DFT results

Crystal & Space group & System & Method & Remark & Result \\
\hline
CdBeS2 & Pna2_1 & sulfur on the cadmium site (S_Cd) & r2SCAN with HSE06 band edges & - & E(-/2-) - E_VBM 2.21 eV; E_CBM - E(-/2-) 1.39 eV \\
MgNb2O6 & Pbcn & Ti on Nb's site & hybrid DFT (HSE06) & further charges may be stable & E(3+/+) - E_VBM 0.83 eV; E_CBM - E(3+/+) 4.48 eV; E(+/-) - E_VBM 1.40 eV; E_CBM - E(+/-) 3.91 eV \\
Ba4Ti3O10 & Fmm2 & oxygen self-interstitial (O_i) & DD-RSH-CAM & - & E(3+/2+) - E_VBM 0.68 eV; E_CBM - E(3+/2+) 4.29 eV; E(2+/0) - E_VBM 1.01 eV; E_CBM - E(2+/0) 3.96 eV; E(0/2-) - E_VBM 3.09 eV; E_CBM - E(0/2-) 1.88 eV \\
CuInW2O8 & C2/c & W on In's site & hybrid DFT (HSE06) & - & E(3+/2+) - E_VBM 0.03 eV; E_CBM - E(3+/2+) 1.65 eV; E(2+/+) - E_VBM 0.45 eV; E_CBM - E(2+/+) 1.23 eV; E(+/0) - E_VBM 0.94 eV; E_CBM - E(+/0) 0.74 eV \\
Ba3Sc4O9 & R-3m & oxygen self-interstitial (O_i) & hybrid DFT (HSE06) & - & E(2+/+) - E_VBM 0.40 eV; E_CBM - E(2+/+) 4.55 eV; E(+/0) - E_VBM 0.44 eV; E_CBM - E(+/0) 4.52 eV; E(0/2-) - E_VBM 1.87 eV; E_CBM - E(0/2-) 3.09 eV \\
Sc6MoO12 & R-3 & molybdenum self-interstitial (Mo_i) & r2SCAN with HSE06 band edges & further charges may be stable & E(3+/2+) - E_VBM 3.33 eV; E_CBM - E(3+/2+) 0.47 eV \\
CaMg3GeN4 & Cm & nitrogen monovacancy (V_N), Wyckoff site 2a, x = 0.73, y = 0, z = 0.33 & hybrid DFT (HSE06) & further charges may be stable & E(3+/2+) - E_VBM 0.04 eV; E_CBM - E(3+/2+) 2.28 eV; E(2+/+) - E_VBM 0.24 eV; E_CBM - E(2+/+) 2.09 eV; E(+/0) - E_VBM 2.30 eV; E_CBM - E(+/0) 0.02 eV \\
CaCuAs & P63/mmc & Co on Cu's site & r2SCAN with HSE06 band edges & further charges may be stable & E(0/-) - E_VBM 0.35 eV; E_CBM - E(0/-) 0.16 eV \\
Mg2Al2S5 & P-3m1 & magnesium on the aluminum site (Mg_Al) & r2SCAN+rVV10 with HSE06 band edges & further charges may be stable & E(0/-) - E_VBM 0.75 eV; E_CBM - E(0/-) 2.19 eV \\
Mg2TeSe & I-42d & selenium monovacancy (V_Se) & hybrid DFT (HSE06) & - & E(2+/0) - E_VBM 1.62 eV; E_CBM - E(2+/0) 1.65 eV; E(0/-) - E_VBM 3.10 eV; E_CBM - E(0/-) 0.17 eV \\
amorphous O-Ge (33.3 at.% Ge, balance O) & - & substitutional iridium on the germanium site (Ir_Ge), arithmetic mean over sites & DFT (r2SCAN) & the same calculation in HSE06 failed its lab check; a learned potential made the glass & E(+/0) - E_VBM 1.49 eV; E(0/-) - E_VBM 2.99 eV; E(-/2-) - E_VBM 3.69 eV \\
Sr2ZnSbP & P2_1/m & substitutional carbon on the phosphorus site (C_P) & r2SCAN+rVV10 with HSE06 band edges & - & E(0/-) - E_VBM 0.39 eV; E_CBM - E(0/-) 0.61 eV \\
Ca4(CN2)N2 & Pnma & calcium monovacancy (V_Ca), Wyckoff position 4c at (0.38, 0.25, 0.88) & r2SCAN with HSE06 band edges & - & E(-/2-) - E_VBM 1.31 eV; E_CBM - E(-/2-) 1.48 eV \\
β-SiC & - & substitutional zinc on the silicon site (Zn_Si) & r2SCAN with HSE06 band edges & further charges may be stable & E(-/2-) - E_VBM 1.57 eV; E_CBM - E(-/2-) 0.66 eV \\
Nb2Se9 & P-1 & substitutional phosphorus on the selenium site (P_Se), 2i Wyckoff site with reduced coordinates (0.08, 0.84, 0.17) & DD-RSH-CAM & - & E(0/-) - E_VBM 1.03 eV; E_CBM - E(0/-) 0.61 eV \\
ScI3 & R-3 & interstitial hydrogen atom (H_i) & hybrid DFT (HSE06) & - & E(+/-) - E_VBM 1.63 eV; E_CBM - E(+/-) 1.41 eV \\
GaSe & C2/m & substitutional phosphorus on the selenium site (P_Se), 4i Wyckoff site with reduced coordinates (0.34, 0, 0.32) & hybrid DFT (HSE06) & further charges may be stable & E(0/-) - E_VBM 0.48 eV; E_CBM - E(0/-) 1.68 eV \\
diamond (C) & - & defect pair of a substitutional arsenic atom and a substitutional aluminum atom (As_C–Al_C) & hybrid DFT (HSE06) & - & E(2+/+) - E_VBM 0.52 eV; E_CBM - E(2+/+) 4.78 eV; E(+/0) - E_VBM 1.10 eV; E_CBM - E(+/0) 4.20 eV \\
Ba2InGaO5 & Imma & substitutional tin on the indium site (Sn_In) & hybrid DFT (HSE06) & - & E(+/0) - E_VBM 2.89 eV; E_CBM - E(+/0) 0.01 eV \\
CsY(SeO4)2 & P-3m1 & oxygen monovacancy (V_O) & DD-RSH-CAM & further charges may be stable; The perfect crystal gains by a distortion that a defect or a carrier set off in another calculation, so it is probably unstable at 0 K, and these numbers are for the undistorted form & E(+/0) - E_VBM 2.98 eV; E_CBM - E(+/0) 6.53 eV \\
MgGa2O4 & P4122 & Zn on Ga's site, site 4c at 0.25 0.25 0.38 & hybrid DFT (HSE06) & further charges may be stable & E(0/-) - E_VBM 0.80 eV; E_CBM - E(0/-) 3.95 eV \\
YAg2GaS4 & P1 & substitutional silicon on the gallium site (Si_Ga), Wyckoff site 1a, x = 0.97, y = 0.58, z = 0.57 & r2SCAN with HSE06 band edges & - & E(+/-) - E_VBM 1.27 eV; E_CBM - E(+/-) 0.48 eV \\
InBr3 & R-3 & substitutional sulfur on the bromine site (S_Br) & r2SCAN+rVV10 with HSE06 band edges & - & E(3+/+) - E_VBM 0.50 eV; E_CBM - E(3+/+) 3.30 eV; E(+/0) - E_VBM 1.21 eV; E_CBM - E(+/0) 2.60 eV; E(0/-) - E_VBM 1.86 eV; E_CBM - E(0/-) 1.94 eV \\
Tl2SiS3 & P-1 & interstitial H & hybrid DFT (HSE06) & - & E(+/-) - E_VBM 1.50 eV; E_CBM - E(+/-) 1.14 eV \\